{"compound": "BiScS₃", "space_group": "R3c", "method": "Boltzmann equation in r2SCAN+rVV10", "relative coherence contribution to the lattice thermal conductivity at 300 K (dispersion-corrected r2SCAN) [%]": 13.9, "max/min LTC anisotropy at 300 K (DFT-r2SCAN + BTE)": 1.24, "lattice contribution to the thermal conductivity along the least conducting axis at 300 K, calculated by solving the BTE with the r²SCAN functional [W/(m K)]": 2.40, "average frequency-normalised phonon broadening at 300 K from r2SCAN including dispersion interactions [%]": 3.4, "average lattice thermal conductivity at 300 K from the Boltzmann transport equation with r2SCAN [W/(m K)]": 2.59}